| compound | symmetry | functional | remark | magnetic moment [μB/formula unit] |
|---|---|---|---|---|
| NbO8Ti2V | No. 35 | r2SCAN meta-GGA | another spin order may be lower | 2.00 |
| CuRh | No. 187 | DFT (PBEsol) | doubtful | 0.17 |
| Mo2N6W | No. 155 | r2SCAN meta-GGA | - | 0.00 |
| WCo8 | I4/mmm | r2SCAN meta-GGA | - | 12.49 |
| Al3HfNi12 | No. 123 | r2SCAN meta-GGA | - | 2.47 |
| InLu2Ni2 | No. 127 | DFT (PBE) | - | 0.00 |
| MgO6SiY2 | No. 4 | r²SCAN+U | - | 0.00 |
| Ag7CuRh6 | No. 38 | r2SCAN meta-GGA | another spin order may be lower | 1.18 |